Computed values

C$_{4}$H$_{4}$CdCl$_{2}$N$_{6}$ (C2/c) by r2SCAN+rVV10 => elastic constant (C44) 10.7 GPa, elastic constant (C55) 9.0 GPa, elastic constant (C66) 9.9 GPa, elastic constant (C15) 7.1 GPa, elastic constant (C25) 2.5 GPa, elastic constant (C35) 1.1 GPa
magnesium gallium aluminum telluride MgGaAlTe$_{4}$ (I$\bar{4}$) by r2SCAN+rVV10 => elastic constant (C16) 0.9 GPa
strontium indium bismuth arsenide Sr$_{2}$In$_{2}$Bi$_{2}$As (C2/m) by r2SCAN+rVV10 => elastic constant (C11) 81.5 GPa, elastic constant (C12) 10.1 GPa, elastic constant (C13) 21.7 GPa, elastic constant (C22) 67.8 GPa, elastic constant (C23) 27.7 GPa, elastic constant (C33) 61.2 GPa
strontium rhodium platinum boride Sr$_{2}$Rh$_{4}$PtB$_{4}$ (Fmmm) by r²SCAN => elastic constant (C44) 80.7 GPa, elastic constant (C55) 92.2 GPa, elastic constant (C66) 69.6 GPa
intermetallic VNi$_{5}$ (C2/m) by r²SCAN => elastic constant (C11) 359 GPa, elastic constant (C12) 195 GPa, elastic constant (C13) 139 GPa, elastic constant (C22) 312 GPa, elastic constant (C23) 203 GPa, elastic constant (C33) 356 GPa
RbEuP$_{4}$O$_{12}$ (P2$_{1}$/c) by r²SCAN => elastic constant (C46) -16.1 GPa
intermetallic La$_{2}$RhPt (Amm2) by r²SCAN => elastic constant (C44) 18.5 GPa, elastic constant (C55) 37.8 GPa, elastic constant (C66) 24.3 GPa
RbFeP$_{2}$O$_{7}$ (P2$_{1}$/c) by r2SCAN+U => elastic constant (C44) 29.3 GPa, elastic constant (C55) 37.9 GPa, elastic constant (C66) 56.7 GPa, elastic constant (C15) 0.7 GPa, elastic constant (C25) 5.7 GPa, elastic constant (C35) 0.4 GPa
Sr$_{5}$CaAl$_{2}$O$_{8}$F$_{2}$ (Fmm2) by r²SCAN => elastic constant (C44) 69.8 GPa, elastic constant (C55) 51.1 GPa, elastic constant (C66) 75.7 GPa
intermetallic Co$_{3}$RuGa$_{4}$ (Pmmm) by r²SCAN => elastic constant (C44) 86.6 GPa, elastic constant (C55) 117 GPa, elastic constant (C66) 123 GPa
lithium rhenium oxide LiReO$_{4}$ (P$\bar{1}$) by r²SCAN => elastic constant (C44) 13.8 GPa, elastic constant (C55) 16.0 GPa, elastic constant (C66) 21.5 GPa, elastic constant (C14) 2.8 GPa, elastic constant (C15) -2.4 GPa, elastic constant (C16) 5.0 GPa
MnSb4O12 (P1) by r2SCAN+U => elastic constant (C11) 217 GPa, elastic constant (C12) 102 GPa, elastic constant (C13) 42.0 GPa, elastic constant (C22) 261 GPa, elastic constant (C23) 52.7 GPa, elastic constant (C33) 286 GPa
Sr$_{2}$Ti$_{6}$O$_{11}$N$_{2}$ (Cm) by r²SCAN => elastic constant (C44) 80.4 GPa, elastic constant (C55) 49.2 GPa, elastic constant (C66) 59.9 GPa, elastic constant (C15) 4.5 GPa, elastic constant (C25) 5.1 GPa, elastic constant (C35) 20.7 GPa
intermetallic Y$_{2}$GaAl$_{3}$ (Pmm2) by r²SCAN => elastic constant (C44) 73.2 GPa, elastic constant (C55) 79.5 GPa, elastic constant (C66) 79.9 GPa
Ag3Zr2F14 (P-1) by r²SCAN => elastic constant (C45) 7.6 GPa, elastic constant (C46) 15.4 GPa, elastic constant (C56) 23.0 GPa
barium bismuth oxide Ba$_{8}$Bi$_{10}$O$_{27}$ (R$\bar{3}$) by r²SCAN => elastic constant (C11) 153 GPa, elastic constant (C12) 70.3 GPa, elastic constant (C13) 74.8 GPa, elastic constant (C33) 175 GPa, elastic constant (C44) 52.1 GPa